crystal & symmetry & method & ratio of absorption cross-section to particle volume for a small sphere suspended in water at wavelengths of 400 to 700 nm [μm²/μm³] & ratio of absorption cross-section to particle volume for a small sphere suspended in water at wavelengths of 700 to 1350 nm [μm²/μm³] \\
\hline
CaCu9Al4 & I4/mcm & r²SCAN & 23 & 2.8 \\
BaAgInGe2 & I-4m2 & r²SCAN & 13 & 6.5 \\
Ni5InTe & P4/mmm & r²SCAN & 24 & 3.8 \\
LuCoIr2B2 & Cmmm & r²SCAN & 14 & 4.5 \\
La2Rh4AgSb3 & P-4m2 & r²SCAN & 17 & 6.4 \\
Ca2NiPt4Ge3 & P-4m2 & r²SCAN & 22 & 5.8 \\
Pd3AuIn & Cmcm & r²SCAN & 19 & 5.8 \\
Mg4RuIrGe2 & P-6m2 & r²SCAN & 20 & 5.3 \\
Sc6GaSn2 & P-62m & r²SCAN & 17 & 4.1 \\
ZrCoCu & Cmcm & r²SCAN & 13 & 4.3 \\
SnGeSe2 & P21/m & r²SCAN+rVV10 & 7.9 & 1.7 \\
La2RhPt3Zn4 & P-4m2 & r²SCAN & 17 & 5.4 \\
FeCo3Al4 & P4/mmm & r²SCAN & 18 & 5.6 \\
Ir2Al8Si & C2/m & r²SCAN & 7.6 & 4.4 \\
Sc2Ni3Ge & P63/mmc & r²SCAN & 16 & 4.4 \\
Y6InSe5 & C2/m & r²SCAN+rVV10 & 27 & 12 \\